PbTe (100) grown on MgTa₂O₆ (100)
functional: r2SCAN+rVV10
work of separation per unit area: 0.492 J/m²
minimum atom–atom distance between film and substrate: 2.61 angstrom
interface dipole Δ: -0.344 eV